Calculated properties

At the r2SCAN+SOC level, electrons in AlTaO4 (#30) (remark: The electrons are so heavy that they may hop rather than move in bands, which the calculation assumes) shows a Seebeck coefficient α for a doping density of 1e+18/cm³ at 600 K of -834 μV K⁻¹, a Seebeck coefficient α for a doping density of 1e+19/cm³ at 600 K of -636 μV K⁻¹, a Seebeck coefficient α for a doping density of 1e+20/cm³ at 600 K of -438 μV K⁻¹ and a Seebeck coefficient α for a doping density of 1e+21/cm³ at 600 K of -240 μV K⁻¹. According to HSE06+SOC, electrons in cubic double perovskite Ba2ZnUO6 (remark: The electrons are so heavy that they may hop rather than move in bands, which the calculation assumes) has a Seebeck coefficient α for a doping density of 1e+18/cm³ at 600 K of -818 μV K⁻¹, a Seebeck coefficient α for a doping density of 1e+19/cm³ at 600 K of -619 μV K⁻¹, a Seebeck coefficient α for a doping density of 1e+20/cm³ at 600 K of -420 μV K⁻¹ and a Seebeck coefficient α for a doping density of 1e+21/cm³ at 600 K of -216 μV K⁻¹. At the r2SCAN+SOC level, electrons in TiSnO4 (Cmmm) shows a Seebeck coefficient α for a doping density of 1e+18/cm³ at 600 K of -552 μV K⁻¹, a Seebeck coefficient α for a doping density of 1e+19/cm³ at 600 K of -355 μV K⁻¹, a Seebeck coefficient α for a doping density of 1e+20/cm³ at 600 K of -173 μV K⁻¹ and a Seebeck coefficient α for a doping density of 1e+21/cm³ at 600 K of -62 μV K⁻¹. According to HSE06+SOC, electrons in Li2AuIn (#216) has a Seebeck coefficient α for a doping density of 1e+18/cm³ at 600 K of 0 μV K⁻¹, a Seebeck coefficient α for a doping density of 1e+19/cm³ at 600 K of 0 μV K⁻¹, a Seebeck coefficient α for a doping density of 1e+20/cm³ at 600 K of 0 μV K⁻¹ and a Seebeck coefficient α for a doping density of 1e+21/cm³ at 600 K of 0 μV K⁻¹. At the HSE06+SOC level, holes in SrGa2O(BO3)2 (#155) (remark: The holes are so heavy that they may hop rather than move in bands, which the calculation assumes) shows a Seebeck coefficient α for a doping density of 1e+18/cm³ at 600 K of 843 μV K⁻¹, a Seebeck coefficient α for a doping density of 1e+19/cm³ at 600 K of 644 μV K⁻¹, a Seebeck coefficient α for a doping density of 1e+20/cm³ at 600 K of 446 μV K⁻¹ and a Seebeck coefficient α for a doping density of 1e+21/cm³ at 600 K of 245 μV K⁻¹. At the HSE06+SOC level, holes in CsSn2Cl5 (#140) shows a Seebeck coefficient α for a doping density of 1e+18/cm³ at 600 K of 757 μV K⁻¹, a Seebeck coefficient α for a doping density of 1e+19/cm³ at 600 K of 558 μV K⁻¹, a Seebeck coefficient α for a doping density of 1e+20/cm³ at 600 K of 360 μV K⁻¹ and a Seebeck coefficient α for a doping density of 1e+21/cm³ at 600 K of 165 μV K⁻¹. At the r2SCAN+SOC level, holes in Ga2AlAsTe3 (#8) (remark: The undoped crystal's own electrons and holes change the coefficient by 10 μV/K or more up to 10¹⁹ per cm³ at 600 K and up to 10¹⁹ at 900 K, and the second set's often at heavier doping and lower temperature too. Those values, of which some even have their sign reversed, hang on the gap, and on giving electrons and holes the same relaxation time. r2SCAN usually makes a gap too narrow. HSE06 gives these bands a gap of 0.75 eV) shows a Seebeck coefficient α for a doping density of 1e+18/cm³ at 600 K of 109 μV K⁻¹, a Seebeck coefficient α for a doping density of 1e+19/cm³ at 600 K of 374 μV K⁻¹, a Seebeck coefficient α for a doping density of 1e+20/cm³ at 600 K of 203 μV K⁻¹ and a Seebeck coefficient α for a doping density of 1e+21/cm³ at 600 K of 50 μV K⁻¹. At the r2SCAN+SOC level, electrons in ZrOsSi (#62) (remark: The undoped crystal's own electrons and holes change the coefficient by 10 μV/K or more up to 10²¹ per cm³ at 300 K, up to 10²¹ at 600 K and up to 10²¹ at 900 K, and the second set's often at heavier doping and lower temperature too. Those values, of which some even have their sign reversed, hang on the overlap, and on giving electrons and holes the same relaxation time. HSE06 gives these bands a gap of 0.02 eV) shows a Seebeck coefficient α for a doping density of 1e+18/cm³ at 600 K of -10 μV K⁻¹, a Seebeck coefficient α for a doping density of 1e+19/cm³ at 600 K of -11 μV K⁻¹, a Seebeck coefficient α for a doping density of 1e+20/cm³ at 600 K of -23 μV K⁻¹ and a Seebeck coefficient α for a doping density of 1e+21/cm³ at 600 K of -92 μV K⁻¹. According to r2SCAN+SOC, holes in suredaite (PbSnS3) (remark: The undoped crystal's own electrons and holes change the coefficient by 10 μV/K or more up to 10¹⁸ per cm³ at 900 K, and the second set's often at heavier doping and lower temperature too. Those values hang on the gap, and on giving electrons and holes the same relaxation time. r2SCAN usually makes a gap too narrow. HSE06 gives these bands a gap of 1.56 eV) has a Seebeck coefficient α for a doping density of 1e+18/cm³ at 600 K of 606 μV K⁻¹, a Seebeck coefficient α for a doping density of 1e+19/cm³ at 600 K of 408 μV K⁻¹, a Seebeck coefficient α for a doping density of 1e+20/cm³ at 600 K of 214 μV K⁻¹ and a Seebeck coefficient α for a doping density of 1e+21/cm³ at 600 K of 46 μV K⁻¹. At the HSE06+SOC level, electrons in phenacite-type Zn2GeO4 shows a Seebeck coefficient α for a doping density of 1e+18/cm³ at 600 K of -440 μV K⁻¹, a Seebeck coefficient α for a doping density of 1e+19/cm³ at 600 K of -247 μV K⁻¹ and a Seebeck coefficient α for a doping density of 1e+20/cm³ at 600 K of -89 μV K⁻¹. At the HSE06+SOC level, holes in K2Pt(IO3)6 (#148) (remark: The holes are so heavy that they may hop rather than move in bands, which the calculation assumes) shows a Seebeck coefficient α for a doping density of 1e+18/cm³ at 600 K of 742 μV K⁻¹, a Seebeck coefficient α for a doping density of 1e+19/cm³ at 600 K of 543 μV K⁻¹, a Seebeck coefficient α for a doping density of 1e+20/cm³ at 600 K of 344 μV K⁻¹ and a Seebeck coefficient α for a doping density of 1e+21/cm³ at 600 K of 137 μV K⁻¹. At the r2SCAN+SOC level, electrons in BaCu2O4 (#88) (remark: The undoped crystal's own electrons and holes change the coefficient by 10 μV/K or more up to 10¹⁸ per cm³ at 600 K and up to 10²⁰ at 900 K, and the second set's often at heavier doping and lower temperature too. Those values, of which some even have their sign reversed, hang on the gap, and on giving electrons and holes the same relaxation time. r2SCAN usually makes a gap too narrow. HSE06 gives these bands a gap of 2.22 eV; The electrons are so heavy that they may hop rather than move in bands, which the calculation assumes) shows a Seebeck coefficient α for a doping density of 1e+18/cm³ at 600 K of -647 μV K⁻¹, a Seebeck coefficient α for a doping density of 1e+19/cm³ at 600 K of -680 μV K⁻¹, a Seebeck coefficient α for a doping density of 1e+20/cm³ at 600 K of -485 μV K⁻¹ and a Seebeck coefficient α for a doping density of 1e+21/cm³ at 600 K of -286 μV K⁻¹. At the HSE06+SOC level, holes in RhSi (#14) shows a Seebeck coefficient α for a doping density of 1e+18/cm³ at 600 K of -6 μV K⁻¹, a Seebeck coefficient α for a doping density of 1e+19/cm³ at 600 K of -5 μV K⁻¹, a Seebeck coefficient α for a doping density of 1e+20/cm³ at 600 K of 6 μV K⁻¹ and a Seebeck coefficient α for a doping density of 1e+21/cm³ at 600 K of 38 μV K⁻¹. At the HSE06+SOC level, electrons in Ba2InO3F (#129) shows a Seebeck coefficient α for a doping density of 1e+18/cm³ at 600 K of -468 μV K⁻¹, a Seebeck coefficient α for a doping density of 1e+19/cm³ at 600 K of -273 μV K⁻¹ and a Seebeck coefficient α for a doping density of 1e+20/cm³ at 600 K of -111 μV K⁻¹. At the r2SCAN+SOC level, holes in Sn2WO5 (#14) shows a Seebeck coefficient α for a doping density of 1e+18/cm³ at 600 K of 746 μV K⁻¹, a Seebeck coefficient α for a doping density of 1e+19/cm³ at 600 K of 547 μV K⁻¹, a Seebeck coefficient α for a doping density of 1e+20/cm³ at 600 K of 349 μV K⁻¹ and a Seebeck coefficient α for a doping density of 1e+21/cm³ at 600 K of 154 μV K⁻¹. According to r2SCAN+SOC, holes in K2La2Ti3O10 (I4/mmm) has a Seebeck coefficient α for a doping density of 1e+18/cm³ at 600 K of 816 μV K⁻¹, a Seebeck coefficient α for a doping density of 1e+19/cm³ at 600 K of 618 μV K⁻¹, a Seebeck coefficient α for a doping density of 1e+20/cm³ at 600 K of 420 μV K⁻¹ and a Seebeck coefficient α for a doping density of 1e+21/cm³ at 600 K of 220 μV K⁻¹.